Computed values

1. YSbOSe2 (No. 129): r2SCAN+rVV10 ρ 5.72 g cm⁻³
2. silicon magnesium germanium oxide glass (Mg/(Si+Mg+Ge) = 0.14, Ge/(Si+Mg+Ge) = 0.08): r2SCAN+rVV10 (remark: a learned potential made the glass) mass density 2.469 g cm⁻³, Young modulus 66.515 GPa, average cation coordination number 4.057, average bond length d_avg 1.691 Å, ΔE_form -2.849 eV atom⁻¹
3. MgNi2P (No. 62): r²SCAN ρ 5.71 g cm⁻³, energy relative to the most stable decomposition products -14 meV atom⁻¹, cohesive energy Ec 4.18 eV atom⁻¹, DOS at EF 0.35 per eV per atom
4. LiCuMgSe2 (P3m1): r²SCAN ρ 4.66 g cm⁻³, energy relative to the most stable decomposition products 52 meV atom⁻¹, cohesive energy Ec 3.46 eV atom⁻¹
5. Ga2Al2AsSb3 (Fmm2), Aem2 order: HSE ρ 4.791 g cm⁻³, mean NN distance 2.550 Å, lattice constant a 8.536 Å, b lattice parameter 8.540 Å, c-axis length 12.05 Å
6. Ca2AuGa7 (P4mm): r²SCAN ρ 6.44 g cm⁻³
7. Sr6Bi2NS (Fm-3m): r2SCAN+rVV10 ρ 5.18 g cm⁻³
8. Ca2HfO4 (No. 55): r²SCAN ρ 5.84 g cm⁻³, energy relative to the most stable decomposition products 3 meV atom⁻¹, cohesive energy Ec 6.65 eV atom⁻¹
9. Co2Ir2Rh (No. 83), 1:1 superlattice: r²SCAN ρ 15.47 g cm⁻³, mean NN distance 2.595 Å, lattice constant a 5.954 Å, c-axis length 3.666 Å, Ir–neighbour distance averaged over the 12 closest atoms 2.644 Å, Co–neighbour distance averaged over the 12 closest atoms 2.633 Å
10. O′3-Na3Ni2SbO6: r2SCAN+U ρ 5.17 g cm⁻³, energy relative to the most stable decomposition products -49 meV atom⁻¹
11. In–Te glass (13 at.% In and 87 at.% Te): r2SCAN+rVV10 mass density 5.784 g cm⁻³, Young modulus 20.398 GPa, mean number of nearest neighbours 2.698, average bond length d_avg 2.866 Å
12. epsilon-Ni3N: revTPSS ρ 8.29 g cm⁻³, DOS at EF 0.55 per eV per atom [expt.: Ni3N (hexagonal, P6322): density 7.66 g/cm³]
13. Sc4Mg23 (No. 216): r²SCAN ρ 1.98 g cm⁻³, energy relative to the most stable decomposition products 34 meV atom⁻¹, cohesive energy Ec 2.04 eV atom⁻¹, DOS at EF 0.50 per eV per atom
14. NbMn2 Laves phase: r²SCAN ρ 7.65 g cm⁻³, energy relative to the most stable decomposition products -38 meV atom⁻¹, cohesive energy Ec 4.35 eV atom⁻¹, DOS at EF 0.78 per eV per atom
15. Mn2Si3O8 (No. 81): r²SCAN ρ 3.05 g cm⁻³, energy relative to the most stable decomposition products 49 meV atom⁻¹, cohesive energy Ec 5.97 eV atom⁻¹
16. amorphous W60Si20N20: r²SCAN (remark: a learned potential made the glass) mass density 14.1 g cm⁻³
17. FeZn13 (No. 12): r²SCAN ρ 7.62 g cm⁻³ [expt.: density 7.18 g/cm³ (monoclinic)]
18. Zr2PON (No. 62): r2SCAN+rVV10 ρ 5.62 g cm⁻³, energy relative to the most stable decomposition products 4 meV atom⁻¹, cohesive energy Ec 6.92 eV atom⁻¹
19. Cd2BeTe3 (No. 169): r2SCAN+rVV10 ρ 5.71 g cm⁻³, energy relative to the most stable decomposition products 29 meV atom⁻¹, cohesive energy Ec 2.81 eV atom⁻¹
20. Ag2HgCd2 (No. 139): r2SCAN+rVV10 ρ 11.16 g cm⁻³, energy relative to the most stable decomposition products 56 meV atom⁻¹, cohesive energy Ec 1.95 eV atom⁻¹, DOS at EF 0.23 per eV per atom
21. YAlAs2 (No. 156): r²SCAN ρ 3.914 g cm⁻³, mean NN distance 2.541 Å, lattice constant a 4.252 Å, c-axis length 7.201 Å, mean first-shell distance ⟨R⟩ for the As site 2.536 Å
22. amorphous Zn65Sn35 oxide: r2SCAN+rVV10 (remark: a learned potential made the glass) mass density 6.08 g cm⁻³
23. KCa7GaSn6Te7O42 (P3): r2SCAN+rVV10 ρ 5.11 g cm⁻³, energy relative to the most stable decomposition products 45 meV atom⁻¹, cohesive energy Ec 4.75 eV atom⁻¹
24. Bi4SiSe7 (No. 164): r2SCAN+rVV10 ρ 7.11 g cm⁻³, energy relative to the most stable decomposition products 112 meV atom⁻¹, cohesive energy Ec 3.16 eV atom⁻¹
25. Sn5Ge4 (No. 119): r²SCAN ρ 5.53 g cm⁻³, energy relative to the most stable decomposition products 36 meV atom⁻¹, cohesive energy Ec 3.50 eV atom⁻¹, DOS at EF 0.01 per eV per atom
26. Y7Co2S2 (Imm2): r²SCAN ρ 5.08 g cm⁻³
27. DyY3S6 (No. 11): r2SCAN+rVV10 ρ 4.84 g cm⁻³, energy relative to the most stable decomposition products 6 meV atom⁻¹
28. CuMn2(PO4)3 (P-1): r2SCAN+U ρ 3.66 g cm⁻³, energy relative to the most stable decomposition products 50 meV atom⁻¹
29. RbCdIrBr6 (No. 149): HSE ρ 4.536 g cm⁻³, mean NN distance 2.634 Å, lattice constant a 6.911 Å, c-axis length 7.696 Å, Br–neighbour distance averaged over the 2 closest atoms 2.639 Å
30. amorphous Sn44In36W20 oxide: r2SCAN+rVV10 (remark: a learned potential made the glass) mass density 6.72 g cm⁻³
31. Fe5Cr(PO4)6 (No. 12): r2SCAN+U ρ 3.87 g cm⁻³, energy relative to the most stable decomposition products 4 meV atom⁻¹
32. CrTaO4 (P2/m): r2SCAN+U ρ 7.16 g cm⁻³, energy relative to the most stable decomposition products 77 meV atom⁻¹